DFT results

erbium yttrium indium telluride (ErY2In3Te6) (No. 12) was studied in r²SCAN+rVV10 (remark: 4f levels left out), where its energy above the ground-state hull equals 20 meV atom⁻¹, its density of states at the Fermi level equals 0.013 per eV per atom, its band-structure Sommerfeld coefficient γ_band equals 0.4 mJ/(mol K²), its mass density equals 6.09 g/cc and its heat of formation with spin-orbit effects included equals -1.121 eV atom⁻¹.

Ag16In15SbSe16S16 (No. 5) (element: Sb) was studied in a learned potential, harmonic, at constant volume, without any electrons' part, on a structure that the potential relaxed and DFT didn't, where its lattice specific heat Cv at 298 K (harmonic phonons, ML potential) equals 1504 J/(mol K).

copper arsenide (Cu2As) (No. 225) was studied in DFT-r2SCAN, where its lowest ω_opt(Γ) (< 0 if imaginary) equals 131.9 cm-1, its isobaric heat capacity Cp at room temperature equals 74.85 J/(mol K) and its 298.15 K entropy equals 118.35 J/(mol K).

ordered Hf0.5Zr0.5NiPdIn (No. 115) was studied in DFT-r2SCAN, where its energy above the ground-state hull equals 54 meV atom⁻¹, its E_coh equals 4.85 eV atom⁻¹, its density of states at the Fermi level equals 0.67 per eV per atom, its band-structure Sommerfeld coefficient γ_band equals 6.28 mJ/(mol K²), its mass density equals 10.4 g/cc and its heat of formation with spin-orbit effects included equals -0.559 eV atom⁻¹.

MoO2 (Pnma) was studied in r²SCAN, harmonic, at constant volume, where its molar heat capacity at constant volume at 298 K (harmonic, r²SCAN) equals 52.8 J/(mol K). Experimentally, MoO2 (P21/c) has a heat capacity of 56 J/(mol K) (298 K).

Ca6TiO8 (Fm-3m) was studied in r²SCAN, harmonic, where its lattice vibrational entropy (r2SCAN, T = 298 K) equals 280 J/(mol K), its highest Γ-point phonon frequency without LO-TO splitting (r2SCAN) equals 587 cm-1, its phonon ω_min (r2SCAN, negative if imaginary, else 0) equals 0 cm-1, its r2SCAN frequency of the lowest optical mode at Γ (negative values denote imaginary frequencies) equals 131 cm-1, its phonon DOS centroid (r2SCAN) equals 321 cm-1 and its r2SCAN-calculated energy of zero-point motion equals 59.7 meV atom⁻¹.

copper niobium antimonide (CuNb2Sb3) (No. 115) (+1.5% uniaxial strain along [001], other dimensions held) was studied in PBEsol+DMFT, where its electronic specific heat coefficient Cel/T equals 10.950 mJ/(mol K²).

barium bismuth oxide (BaBi2O6) (No. 162) was studied in r²SCAN, harmonic, where its band-edge frequency ratio f_upper/f_lower of the first phononic bandgap calculated with r2SCAN (1 if no gap exists) equals 1.29, its r2SCAN-calculated energy of zero-point motion equals 56.6 meV atom⁻¹ and its lattice vibrational entropy (r2SCAN, T = 298 K) equals 225.0 J/(mol K).